{"compound": "Rb3TaCl7", "space_group": "P4/mbm", "method": "r2SCAN+rVV10", "μ_0M_s [T]": 0.035}
{"compound": "P-3m1 La2O2Se(0001) on R-3c Al2O3(0001)", "method": "r2SCAN+rVV10", "work per unit area to separate the interface into two free surfaces [J m⁻²]": 1.78, "smallest cross-interface atomic separation [Å]": 1.79, "interface dipole [eV]": -0.868}
{"compound": "Na2MnF4", "space_group": "Pbam", "method": "r2SCAN+U", "effective mass of electrons [m_e]": 0.58}
{"compound": "CaCr₂VO₆", "space_group": "Cmc2₁", "system": "temperature: 300", "method": "Boltzmann equation in PET-OMat, on a structure that the potential relaxed and DFT didn't", "proportion of lattice thermal conductivity due to interband phonon tunnelling at 300 K (Boltzmann transport, machine-learned interatomic potential) [%]": 6.99, "relative weight of the four-phonon channel in the scattering of phonons that carry heat, from MLIP-based Boltzmann transport at 300 K [%]": 4.6, "phonon MFP at 50% of cumulative κL at 300 K from the Boltzmann transport equation with an MLIP [nm]": 14.1, "κ_lat (a axis, 300 K, MLIP-BTE) [W/mK]": 8.84, "κL along b at 300 K (BTE, MLIP) [W/mK]": 8.80, "c-axis lattice thermal conductivity at 300 K from the Boltzmann transport equation with a machine-learned potential [W/mK]": 2.81}
{"compound": "D019 Fe3Sn", "space_group": "P63/mmc", "method": "PBEsol+DMFT", "long-time d-shell moment in the paramagnet (maximum over sites) [Bohr magnetons]": 1.887, "maximum equal-time d-shell moment [Bohr magnetons]": 2.381}
{"compound": "LiH3NBr", "space_group": "P21", "method": "rev-vdW-DF2", "effective mass of electrons [m_e]": 0.43}
{"compound": "TiTeSe₄", "space_group": "C2/m", "method": "r2SCAN+rVV10", "E_hull [meV atom⁻¹]": 32, "E_coh [eV/atom]": 3.66, "density [g/cm3]": 5.31, "SOC-corrected formation energy [eV/atom]": -0.620}
{"compound": "SrCaMgAsP", "space_group": "Cmc2₁", "method": "r2SCAN+rVV10 shifted to the HSE06 gap", "calculated optical absorption onset relative to Eg [eV]": 0.61, "direct absorption onset at α = 10 μm⁻¹ [eV]": 2.86, "direct absorption coefficient at 589 nm [per μm]": 0.84, "ideal solar cell efficiency for a 0.5 μm thick absorber with direct absorption only [%]": 14.4}
{"compound": "La₆Ti₃O₅Se₉", "space_group": "C2/m", "system": "(001) face, outermost layer La (out of La₂TiSe), subsurface Se, O, O, Se, Se, La, La₂Ti, La, Se, Se, O, O, Se, Se, Se, La₂TiSe and Se", "method": "DFT (r2SCAN)", "E_vac − EF [eV]": 2.8}
{"compound": "P-4m2 AlInAs2(100) [zincblende (110)] on P63/mmc BN(0001)", "method": "r2SCAN+rVV10 with HSE06 band edges", "VBO (film − the substrate) [eV]": 1.47, "CBO (film − the substrate) [eV]": -2.65}
{"compound": "Cu₂CdGeSe₃S", "space_group": "Cm", "method": "DFT (r2SCAN)", "Eg (r2SCAN, 300 K) [eV]": 0.24}
{"compound": "BaPb₂O₂S", "space_group": "P2₁/m", "method": "r2SCAN+rVV10", "E_hull [meV atom⁻¹]": 0.0, "E_coh [eV/atom]": 4.54, "density [g/cm3]": 7.14, "SOC-corrected formation energy [eV/atom]": -1.610}